Simulation summary

PBEsol run on intermetallic Ba2IrAu (space group R3m) finished: cell volume (hexagonal axes, 12 atoms) = 440.7 Å³
PBEsol run on NdInOSe2 (space group P4/nmm) finished: unit cell volume (10 atoms) = 211.0 Å³, volume per atom = 21.10 Å³
r²SCAN+rVV10 run on indium tantalum sulfide (InTa3S6) (space group R32) finished: unit cell volume (hexagonal axes) = 662.1 Å³, number of formula units Z = 3
WC run on Mg4RhAu (space group P4/mmm) finished: cell volume V = 106.3 Å³, number of atoms in the cell = 6
LDA run on ordered NiS0.5Se0.5 (space group P4mm) finished: volume of the unit cell (4 atoms) = 62.77 Å³, volume per atom = 15.69 Å³
r2SCAN run on LuScSe2 (space group P4/mmm) finished: cell volume V (Z = 1) = 85.20 Å³
LDA run on lanthanum iron aluminum oxide (La2FeAlO6) (space group Fm-3m) (remark: doubtful) finished: cell volume V = 418.4 Å³, number of formula units Z = 4, volume per atom = 10.46 Å³
PBE run on intermetallic RuCoNiAl3 (space group P4mm) finished: unit cell volume (Z = 1) = 74.90 Å³, volume per atom = 12.48 Å³
rev-vdW-DF2 run on PbSi3C2Ge2 (space group R3m) finished: cell volume V (hexagonal axes) = 399.2 Å³, number of formula units Z = 3
r²SCAN+U run on Tl3CoF6 (space group C2/m) finished: cell volume V (20 atoms) = 359.6 Å³
r²SCAN+U run on Ce2PaO4Se (space group P4/mmm) finished: volume of the conventional unit cell = 140.1 Å³, number of atoms in the cell = 8
r2SCAN run on Ti2Rh5Pt (space group Pbam) finished: cell volume V (Z = 2) = 225.6 Å³, volume per atom = 14.10 Å³
PW91 run on fcc Pd finished: cell volume = 61.41 Å³, number of atoms in the cell = 4
PBE run on AlSbO4 (space group P21/c) finished: volume of the conventional unit cell (12 atoms) = 128.0 Å³
r²SCAN+D4 run on (C2H3N3)2(I2) (space group P-1) finished: cell volume V (18 atoms) = 248.2 Å³, volume per atom = 13.79 Å³
PBEsol run on calcium titanium oxide (CaTi2O4) (space group Cmcm) finished: conventional cell volume (28 atoms) = 293.7 Å³